hexagonal chromium disilicide by r2SCAN -> hole eff. mass (ab plane) 1.7 mₑ, effective hole mass along the crystallographic c axis 0.78 mₑ [measured: hole mass = 3 m_e (C40, in the basal plane), hole mass = 5 m_e (C40, along c)]
CuCoZrS4 (#74) by r2SCAN -> a-axis hole mass mh,a 0.60 mₑ, mh* along b 1.2 mₑ, effective hole mass along the crystallographic c axis 1.3 mₑ